First-principles data

Formula, Space group, Case, Functional, Defect formation enthalpy ΔH_f [eV]
Ca2GeP2, Cmc21, "neutral P interstitial, 30-atom cell, from the pure elements", r²SCAN, 1.34
CdZnSeTe, P1, "neutral Te vacancy (site 1 of 4), 32-atom cell, from the pure elements", PBEsol, 2.67